First-principles data

Within r2SCAN, tetragonal Zr6RuIr (space group I4/mmm, no. 139) is found to have a unit cell volume of 323.2 Å³ and a number of formula units Z of 2.
Within r2SCAN, RbSr2O6At (space group R-3) is found to have a unit cell volume (hexagonal axes, 30 atoms) of 531.8 Å³ and a volume per atom of 17.73 Å³.
hexagonal Zr5Ga3Ge (space group P63/mcm, no. 193) was studied in PBEsol, where its unit cell volume equals 340.4 Å³ and its number of atoms in the cell equals 18.
HfN (space group P-62m) was studied in LDA, where its unit cell volume (Z = 3) equals 73.13 Å³ and its volume per atom equals 12.19 Å³.
orthorhombic BaCaSiO4 (space group Pnma, no. 62) was studied in r2SCAN, where its unit cell volume equals 390.3 Å³ and its number of formula units Z equals 4.
hexagonal Zr3Ni2PtZn3 (space group P-62m, no. 189) was studied in r2SCAN, where its unit cell volume equals 145.0 Å³ and its number of formula units Z equals 1.
RbCoO2 (space group P4/nmm) was studied in r2SCAN+U+rVV10, where its unit cell volume equals 121.1 Å³, its number of formula units Z equals 2 and its volume per atom equals 15.14 Å³.
orthorhombic TaW2Mo (space group Immm, no. 71) was studied in HISS, where its unit cell volume (8 atoms) equals 128.5 Å³.
Mn6AlSi (space group P4/mmm) was studied in r2SCAN, where its unit cell volume equals 101.4 Å³, its number of atoms in the cell equals 8 and its volume per atom equals 12.67 Å³.
Within r2SCAN+D3(BJ), tetragonal Be2SeTe (space group I-42d, no. 122) is found to have a unit cell volume of 311.1 Å³ and a number of formula units Z of 4.
monoclinic W4Ta3Mo (space group Pm, no. 6) was studied in PBEsol, where its unit cell volume equals 133.1 Å³ and its number of atoms in the cell equals 8.
orthorhombic BaMgOS (space group Cmcm, no. 63) was studied in PBEsol, where its unit cell volume equals 317.4 Å³ and its number of formula units Z equals 4.